Calculations on tetragonal CaGd<sub>4</sub>N<sub>4</sub>O in I4/m, no. 87 (temperature: 300) with Boltzmann equation in the hybrid HSE06 yield an average phonon linewidth-to-frequency ratio at 300 K from the Boltzmann transport equation with HSE06 of 2.28 %.